{"compound": "Cu2ZnSiTe2Se2", "space_group": "C2", "system": "Co on Si's site", "method": "r²SCAN, against HSE06's band edges", "peak of the defect's emission [eV]": 0.82, "defect's classical barrier to capture [eV]": 3.36}